First-principles data

Crystal & Symmetry & Case & Theory & Result \\
\hline
Mn2CrSbO6 & P21/c & (001) surface, ending in half a plane of Mn2O2 over 2 O & r2SCAN+U & energy of occupied surface states above the valence band maximum 0.75 eV; E_CBM − ESS (lowest unoccupied surface state) 0.48 eV; average surface stress (fxx + fyy)/2 (positive in tension) 1.0 N/m \\
Li2NbF6(10-11) & P-31m, trigonal & F-terminated, with F and Li beneath & r²SCAN & energy of occupied surface states above the valence band maximum 0.22 eV; average surface stress (fxx + fyy)/2 (positive in tension) 0.3 N/m \\
Sr2ZnO3 & Pnma & (100) surface, ending in Sr over O & r²SCAN & energy of occupied surface states above the valence band maximum 0.37 eV; E_CBM − ESS (lowest unoccupied surface state) 0.46 eV; average surface stress (fxx + fyy)/2 (positive in tension) 0.1 N/m \\
pyrite-type OsS2(100) & - & S-terminated, with Os beneath & r²SCAN & energy of occupied surface states above the valence band maximum 0.12 eV; average surface stress (fxx + fyy)/2 (positive in tension) 0.2 N/m \\